Simulation summary

formula  symmetry  functional  result
LiMg₂IrAg₂  P3̄m1  r2SCAN  cell volume V 95.04 Å³; number of formula units Z 1
Nb₉Se  P2₁/m  r²SCAN+rVV10  volume of the unit cell 356.4 Å³; number of atoms in the cell 20; volume per atom 17.82 Å³
BaAu₂Al₃  C2/m  r2SCAN  unit cell volume (Z = 4) 535.7 Å³
CsCuICl6  P1  r²SCAN+rVV10  unit-cell volume (Z = 1) 271.5 Å³
Sr₄H₇  Pm  r2SCAN  unit cell volume 182.5 Å³; number of atoms in the cell 11
L12 FePt₃  Pm3̄m  SevenNet-l3i5 (machine-learned potential)  conventional cell volume 59.19 Å³; number of formula units Z 1; volume per atom 14.80 Å³
NaAuTe  Pmma  rev-vdW-DF2  volume of the unit cell (6 atoms) 178.3 Å³
CdInAlO4  R3m  MACE-MPA-0 (machine-learned potential)  volume of the unit cell (hexagonal axes) 266.4 Å³; number of atoms in the cell 21
GeTeSe  Cc  r²SCAN+rVV10  cell volume V 368.2 Å³; number of atoms in the cell 12
SnSiO4  Cmmm  LDA  cell volume 116.0 Å³; number of formula units Z 2
Mn3S14  P-1  PBE  volume of the conventional unit cell 484.3 Å³; number of atoms in the cell 17; volume per atom 28.49 Å³
C₄H₅BrIN₃  P1̄  r²SCAN+D3(BJ)  conventional cell volume (28 atoms) 387.3 Å³
Hf₄ZrNbN₆  P3m1  PBE  unit cell volume 139.2 Å³; number of formula units Z 1
MgCr₂O₄  I4₁/amd  PBE+U  unit-cell volume 303.8 Å³; number of formula units Z 4
Mo₄Ru₅Al  P4/mmm  r2SCAN  unit cell volume 143.7 Å³; number of formula units Z 1; volume per atom 14.37 Å³
CaCoN₃  C2/m  r2SCAN  cell volume (20 atoms) 294.4 Å³